Computed values

Compound, Symmetry, Theory, Result
W3TiK2O12, No. 166, DFT-r2SCAN, computed least direct gap 3.00 eV; computed band gap with spin-orbit coupling 2.80 eV
IrRuF6, No. 149, DFT-HSE06, computed least direct gap 2.46 eV